* Mg5Cu [P4/mmm]: r²SCAN product of resistivity and electron mean free path along the least favourable axis 12.0 ×10⁻¹⁶ Ω m²
* ordered Sn0.5Ge0.2Si0.3 [Imm2]: LDA V/N 27.1 Å3/atom
* ScPd6Al [P4/mmm]: r²SCAN L* 82, CIE 1976 a* coordinate -3, CIELAB b* -3, CIELAB chroma 4
* Ba2CaPt7Al2 [R-3m]: r²SCAN B_0 116 GPa
* AgMgGaTe3 [Cm]: phonons at Γ and the response to a field (r2SCAN+rVV10) low-frequency dielectric constant used as input to AMSET 10.2, effective polar-optical-phonon (POP) energy 26 meV
* Sn3Sb [P4/mmm]: r2SCAN+rVV10 product of resistivity and electron mean free path along the least favourable axis 9.47 ×10⁻¹⁶ Ω m²
* SrCuAg [P-6m2]: r²SCAN R(450 nm) 52 %, R(550 nm) 62 %, R(633 nm) 57 %, R(650 nm) 57 %
* BaNi2 [P2_1/m]: r²SCAN Curie temperature 242 K, T_ord (mean field) 337 K, Weiss temperature 337 K, magnon energy bandwidth 435 meV